Computed values

r²SCAN gives Ga4HgAs4S (No. 160) a B0 of 69 GPa.
r²SCAN predicts that the Ba-Sr-Pd compound Ba4Sr2Pd (No. 12) has a B0 of 11 GPa.
r²SCAN+U gives orthorhombic bismuth chromite a B0 of 191 GPa.
r²SCAN+rVV10 predicts that Laves phase Bi2Cs (No. 227) has a B0 of 33 GPa.
r²SCAN gives Ti5O (titanium oxide) (No. 15) a B0 of 145 GPa.
PBEsol predicts that Mn2YBiO6 (manganese yttrium bismuth oxide) (No. 146) has a B0 of 144 GPa.
r²SCAN+rVV10 predicts that Y4InS2 (Cmcm) has a B0 of 78 GPa.
PET-OMAD-S+D3(BJ) (machine-learned potential) gives ordered Cd0.25Zn0.75WO4 (No. 3) a B0 of 153 GPa.
r²SCAN gives the Pd-Ga compound Pd4Ga3 (No. 148) a B0 of 150 GPa.
r²SCAN predicts that Bi6CoO12 (bismuth cobalt oxide) (No. 2) has a B0 of 70 GPa.
r²SCAN predicts that Mn4Ir3Al (I-4m2) has a B0 of 181 GPa.
PET-MAD-S 1.6 (machine-learned potential) predicts that ordered MgBiS2I0.5Br0.5 (No. 8) has a B0 of 36 GPa.
PBEsol gives Al3CuP2Se2 (No. 115) a B0 of 80 GPa.
SCAN, Reuss's bound, as under hydrostatic pressure gives indium vanadate-III a B0 of 82 GPa. Measurements on it find a bulk modulus of 69 GPa (CrVO4-type).
r²SCAN predicts that ErZnGa (P63/mmc) has a B0 of 84 GPa.
r²SCAN+rVV10 gives ordered Sn0.2Ge0.8Te (No. 160) a B0 of 37 GPa.